DFT results

1. IrCoGa<sub>2</sub>(110) [No. 123], 6.3 Å thick: DFT (r2SCAN) specific surface energy 1.49 J m-2
2. TlSe-type InGaTe2 [I4/mcm], +2% biaxial strain in the (110) plane: DFT (PBEsol) (remark: without LO-TO splitting) ω<sub>max</sub>(Γ) 214 1/cm
3. Rb<sub>4</sub>IrO<sub>4</sub>(100) [No. 87], 16.3 Å thick: hybrid DFT (HSE06) (remark: not the ground state) net magnetic moment μ 0.33 μ_B/atom
4. low quartz (silicon(IV) oxide), Zr<sub>Si</sub>-Vac<sub>O</sub> pair: DFT (r2SCAN) metastable transition level ε(+/0) measured from the VBM 1.96 eV
5. K<sub>4</sub>Y<sub>3</sub>ScTe<sub>8</sub> [No. 166]: r²SCAN+rVV10 average Bader volume of K 22.2 Å³, average Bader volume of Y 16.5 Å³, average Bader volume of Sc 12.4 Å³, average Bader volume of Te 49.7 Å³
6. CdHgSeTe [P1], Ga substituting for Hg (site 2 of 3), 1 in 9: r²SCAN+D3(BJ)-ATM calculated energy gap between occupied and unoccupied states 0.000 eV
7. ZnBeSe2 [P-4m2]: hybrid DFT (HSE06) calculated E<sub>g</sub> 3.45 eV
8. Ru(0001) in contact with LiTaO<sub>3</sub>(10−10): r²SCAN+rVV10 (remark: this method failed a lab check: a work of adhesion's change between two substrates) work of interfacial separation per unit area 1.42 J m-2, work of adhesion (capped at twice the metal surface energy) 1.42 J m-2, equilibrium wetting angle θ<sub>eq</sub> 124 deg
9. La<sub>4</sub>Zn<sub>2</sub>S [No. 12]: DFT (r2SCAN) Drude plasma frequency 2.04 eV, RMS Fermi velocity 2.46 ×10⁵ m/s, λ × ρ<sub>0</sub> 31.0 ×10⁻¹⁶ Ω m², lowest free-carrier plasma energy 1.46 eV, plasma frequency along the direction where it is highest 2.77 eV, resistivity–mean free path product along the best axis 18.4 ×10⁻¹⁶ Ω m²
10. Na2GeO2(OH)2·5H2O [P21]: r²SCAN+rVV10 energy above the convex hull 0.0 meV per atom, cohesive energy E<sub>c</sub> 3.81 eV/atom, density 2.21 g/cm3
11. Cd<sub>4</sub>TeSe<sub>3</sub> [No. 25]: HSE06+SOC undoped conductivity σ along lattice vector a divided by scattering time τ at 600 K 5.2e-05 ×10¹⁸ per Ω m s, undoped conductivity σ along lattice vector a divided by scattering time τ at 900 K 0.0041 ×10¹⁸ per Ω m s, relaxation-time-normalized electrical conductivity of the undoped crystal parallel to the b axis at 600 K 3.7e-05 ×10¹⁸ per Ω m s, relaxation-time-normalized electrical conductivity of the undoped crystal parallel to the b axis at 900 K 0.0030 ×10¹⁸ per Ω m s, conductivity-to-relaxation-time ratio (undoped, c direction, 600 K) 4e-05 ×10¹⁸ per Ω m s, conductivity-to-relaxation-time ratio (undoped, c direction, 900 K) 0.0033 ×10¹⁸ per Ω m s
12. LaYCuGa [No. 216]: DFT (r2SCAN) reflectivity (450 nm) 52 %, reflectivity (550 nm) 50 %, reflectivity (633 nm) 52 %, reflectivity (650 nm) 54 %
13. RbRuHCl<sub>6</sub> [No. 2]: r²SCAN+rVV10 density of states effective mass for electrons 8.7 m_e, electron effective density of states (Nc) at 300 K 6.4e+20 cm⁻³, separation between the lowest conduction band and the next one of the same spin 0.15 eV, hole effective mass m<sub>p</sub>* 11 m_e, hole DOS mass m<sub>dh</sub> 11 m_e, effective density of states at the valence band edge at 300 K 9.1e+20 cm⁻³
14. P4/nmm CuMnAs(100) on Pmn21 AgCu2PS4(010): r²SCAN+rVV10 with HSE06 band edges (remark: this method failed a lab check: a barrier's change between two metals on one substrate) n-type Schottky barrier 1.55 eV, p-type Schottky barrier 0.94 eV
15. MgZrWO<sub>6</sub> [No. 102]: DFT (r2SCAN) static dielectric constant 39.4
16. NiAs-type scandium monotelluride: r²SCAN+rVV10 DOS(E<sub>F</sub>) (with SOC) 0.68 per eV per atom